trigonal LaSc(PO4)2 (space group P-3m1, trigonal) by r2SCAN -> electrons per atom (filled shells, P 3p) 1.0, band centre from the valence band top (filled shells, P 3p) -4.98 eV, electrons per atom (filled shells, O 2p) 5.0, band centre from the valence band top (filled shells, O 2p) -2.66 eV
orthorhombic Np(PO4)F (space group Pnma, orthorhombic) by r²SCAN+U -> electrons per atom (filled shells, Np 6d) 1.3, band centre from the valence band top (filled shells, Np 6d) -4.50 eV, electrons per atom (filled shells, Np 5f) 3.6, band centre from the valence band top (filled shells, Np 5f) -0.94 eV, electrons per atom (filled shells, P 3p) 1.0, band centre from the valence band top (filled shells, P 3p) -5.53 eV
hexagonal MgFe3B2 (space group P6_422, hexagonal) by r2SCAN -> electrons per atom (filled shells, Fe 3d) 6.8, band centre from the Fermi level (filled shells, Fe 3d) -2.77 eV, electrons per atom (filled shells, B 2p) 2.9, band centre from the Fermi level (filled shells, B 2p) -4.41 eV
tetragonal VCr2Co5 (space group I4/mmm, tetragonal) by r2SCAN -> electrons per atom (filled shells, V 3d) 4.0, band centre from the Fermi level (filled shells, V 3d) -2.70 eV, electrons per atom (filled shells, Cr 3d) 5.1, band centre from the Fermi level (filled shells, Cr 3d) -2.22 eV, electrons per atom (filled shells, Co 3d) 7.8, band centre from the Fermi level (filled shells, Co 3d) -2.72 eV
rhombohedral La3Mg2Al7 (space group R-3m, rhombohedral) by r2SCAN -> electrons per atom (filled shells, La 5d) 2.5, band centre from the Fermi level (filled shells, La 5d) -2.00 eV, electrons per atom (filled shells, La 4f) 0.1, band centre from the Fermi level (filled shells, La 4f) -1.39 eV, electrons per atom (filled shells, Al 3p) 2.3, band centre from the Fermi level (filled shells, Al 3p) -2.91 eV
hexagonal Y3Au7Sn3 (space group P6_3/m, hexagonal) by r2SCAN -> electrons per atom (filled shells, Sn 5p) 3.1, band centre from the Fermi level (filled shells, Sn 5p) -3.24 eV
trigonal Y4In2CN (space group P-3m1, trigonal) by r2SCAN -> electrons per atom (filled shells, C 2p) 3.4, band centre from the Fermi level (filled shells, C 2p) -1.65 eV, electrons per atom (filled shells, N 2p) 4.1, band centre from the Fermi level (filled shells, N 2p) -3.55 eV
tetragonal DyCoIn5 (space group P4/mmm, tetragonal) by r2SCAN -> electrons per atom (filled shells, In 5p) 2.0, band centre from the Fermi level (filled shells, In 5p) -3.43 eV
monoclinic BaCu3Zn (space group P2_1/m, monoclinic) by r2SCAN -> electrons per atom (filled shells, Ba 5p) 6.0, band centre from the Fermi level (filled shells, Ba 5p) -13.97 eV, electrons per atom (filled shells, Cu 3d) 9.8, band centre from the Fermi level (filled shells, Cu 3d) -2.96 eV, electrons per atom (filled shells, Zn 3d) 10, band centre from the Fermi level (filled shells, Zn 3d) -7.35 eV
Rb2InNpO6 (space group Fm-3m) by r2SCAN -> electrons per atom (filled shells, Rb 4p) 5.9, band centre from the valence band top (filled shells, Rb 4p) -8.42 eV, electrons per atom (filled shells, In 5s) 0.6, band centre from the valence band top (filled shells, In 5s) -5.08 eV, electrons per atom (filled shells, In 5p) 0.7, band centre from the valence band top (filled shells, In 5p) -3.22 eV
hexagonal NbRuGa (space group P6_3/mmc, hexagonal) by r2SCAN -> electrons per atom (filled shells, Nb 4d) 4.1, band centre from the Fermi level (filled shells, Nb 4d) -2.52 eV, electrons per atom (filled shells, Ru 4d) 7.4, band centre from the Fermi level (filled shells, Ru 4d) -2.26 eV, electrons per atom (filled shells, Ga 4s) 1.0, band centre from the Fermi level (filled shells, Ga 4s) -7.38 eV
monoclinic Y6ZnTe3S2 (space group C2/m, monoclinic) by r²SCAN+rVV10 -> electrons per atom (filled shells, Y 4d) 2.2, band centre from the Fermi level (filled shells, Y 4d) -2.92 eV, electrons per atom (filled shells, Zn 3d) 9.9, band centre from the Fermi level (filled shells, Zn 3d) -7.18 eV, electrons per atom (filled shells, Te 5s) 1.6, band centre from the Fermi level (filled shells, Te 5s) -12.50 eV
rhombohedral K3AgSe2 (space group R-3c, rhombohedral) by r²SCAN+rVV10 -> electrons per atom (filled shells, K 3p) 6.0, band centre from the valence band top (filled shells, K 3p) -13.24 eV, electrons per atom (filled shells, Ag 4d) 9.8, band centre from the valence band top (filled shells, Ag 4d) -3.33 eV, electrons per atom (filled shells, Se 4p) 5.2, band centre from the valence band top (filled shells, Se 4p) -0.73 eV
tetragonal CaRuGe (space group P4/nmm, tetragonal) by r2SCAN -> electrons per atom (filled shells, Ru 4d) 7.7, band centre from the Fermi level (filled shells, Ru 4d) -2.05 eV, electrons per atom (filled shells, Ge 4s) 1.5, band centre from the Fermi level (filled shells, Ge 4s) -8.91 eV, electrons per atom (filled shells, Ge 4p) 3.2, band centre from the Fermi level (filled shells, Ge 4p) -2.98 eV
hexagonal Hf4AuSiC2 (space group P-6m2, hexagonal) by r2SCAN -> electrons per atom (filled shells, C 2p) 3.3, band centre from the Fermi level (filled shells, C 2p) -3.53 eV
orthorhombic Sr3Ni6As2P4 (space group Immm, orthorhombic) by r2SCAN -> electrons per atom (filled shells, Ni 3d) 8.9, band centre from the Fermi level (filled shells, Ni 3d) -2.43 eV, electrons per atom (filled shells, As 4s) 1.7, band centre from the Fermi level (filled shells, As 4s) -11.68 eV, electrons per atom (filled shells, As 4p) 4.1, band centre from the Fermi level (filled shells, As 4p) -3.82 eV
triclinic RbCuAuCl6 (space group P1, triclinic) by r²SCAN+U+rVV10 -> electrons per atom (filled shells, Cl 3p) 5.5, band centre from the valence band top (filled shells, Cl 3p) -1.78 eV
orthorhombic YPd3O6 (space group Cmmm, orthorhombic) by r2SCAN -> electrons per atom (filled shells, Y 4d) 1.1, band centre from the Fermi level (filled shells, Y 4d) -4.99 eV, electrons per atom (filled shells, Pd 4d) 8.2, band centre from the Fermi level (filled shells, Pd 4d) -3.79 eV, electrons per atom (filled shells, O 2p) 4.9, band centre from the Fermi level (filled shells, O 2p) -4.62 eV
tetragonal Sr6AgZn (space group I4/mmm, tetragonal) by r2SCAN -> electrons per atom (filled shells, Ag 4d) 9.9, band centre from the Fermi level (filled shells, Ag 4d) -4.76 eV, electrons per atom (filled shells, Zn 3d) 10, band centre from the Fermi level (filled shells, Zn 3d) -7.20 eV
Cs2MnSnSe4 (space group Fddd) by r²SCAN+rVV10 -> electrons per atom (filled shells, Sn 5p) 2.2, electrons per atom (filled shells, Se 4p) 4.8, band centre from the valence band top (filled shells, Se 4p) -1.83 eV
triclinic C10H13O11Pr (space group P-1, triclinic) by r²SCAN+rVV10 -> electrons per atom (filled shells, Pr 5d) 1.1, band centre from the valence band top (filled shells, Pr 5d) -3.79 eV, electrons per atom (filled shells, H 1s) 0.5, band centre from the valence band top (filled shells, H 1s) -6.41 eV, electrons per atom (filled shells, C 2p) 2.5, band centre from the valence band top (filled shells, C 2p) -5.15 eV
orthorhombic NbICl3 (space group Immm, orthorhombic) by r²SCAN+rVV10 -> electrons per atom (filled shells, Nb 4d) 3.8, electrons per atom (filled shells, I 5p) 4.9, band centre from the valence band top (filled shells, I 5p) -2.36 eV, electrons per atom (filled shells, Cl 3p) 5.3, band centre from the valence band top (filled shells, Cl 3p) -3.02 eV
tetragonal La2RhPd3Al4 (space group P-4m2, tetragonal) by r2SCAN -> electrons per atom (filled shells, La 5d) 2.1, band centre from the Fermi level (filled shells, La 5d) -2.41 eV, electrons per atom (filled shells, La 4f) 0.2, band centre from the Fermi level (filled shells, La 4f) -1.96 eV, electrons per atom (filled shells, Rh 4d) 8.5, band centre from the Fermi level (filled shells, Rh 4d) -2.70 eV
triclinic KCuP3O9 (space group P1, triclinic) by r²SCAN+U -> electrons per atom (filled shells, K 3p) 6.0, band centre from the valence band top (filled shells, K 3p) -11.13 eV, electrons per atom (filled shells, Cu 3d) 9.1, band centre from the valence band top (filled shells, Cu 3d) -3.16 eV, electrons per atom (filled shells, P 3p) 1.1, band centre from the valence band top (filled shells, P 3p) -6.11 eV